Computed values

Ni5MnSe8 in F-43m; r2SCAN meta-GGA; d(log moment)/d(log volume) 1.83; bulk modulus B 77.9 GPa
Ti2ZnSn in P4/mmm; HSE06 hybrid DFT; lowest optical phonon frequency at Γ (imaginary shown as negative) 150.2 cm-1